CPb3 in P3m1
functional: PET-MAD-S 1.6 (machine-learned potential)
volume of the conventional unit cell (12 atoms): 324.8 Å³

rock-salt rubidium bromide in Fm-3m
functional: r2SCAN meta-GGA
volume of the conventional unit cell (8 atoms): 332.2 Å³